Formula; Space group; Case; Method; Result
BiSn₄Ba₃; I4/mcm, no. 140; -; r²SCAN+rVV10; net magnetic moment 0.00 μB/atom
hexagonal MoSe₂(0001) with a cubic ThO₂(111) overlayer; -; -; r²SCAN+rVV10; "work of separation 0.370 J/m²; shortest distance across 3.08 Å; interface dipole 0.00940 eV"
RbGeON; Pca2₁, no. 29; -; DFT-r2SCAN; "energy above hull 0.0 meV/atom; cohesive energy 4.19 eV/atom; density 4.82 g/cm³"
Zn₄AgPdLa₂; Amm2, no. 38; -; DFT-r2SCAN; theoretical band gap 0.00 eV
TiMn₂O₆; C2/m, no. 12; -; r²SCAN+U+rVV10; largest spin moment within a sphere 2.69 μB
beta-lithium phosphate; -; O self-interstitial; r²SCAN with HSE06 band edges; "zero phonon line (hole capture at charge -1) 4.08 eV; relaxation energy (hole capture at charge -1) 2.89 eV; mean phonon energy (hole capture at charge -1) 35 meV; lower bound on the Huang Rhys factor (hole capture at charge -1) 83.4; classical barrier to nonradiative capture (hole capture at charge -1) 0.12 eV; emission peak if radiative (hole capture at charge -1) 1.19 eV"
Cd3S2Te; Fdd2; -; DFT-HSE06; "theoretical widest gap near the Fermi level 1.651 eV; theoretical gap between filled and empty levels 1.651 eV"
Pd₈H₇; Fm3̄m, no. 225; -; DFT-r2SCAN; formation energy -0.06 eV/atom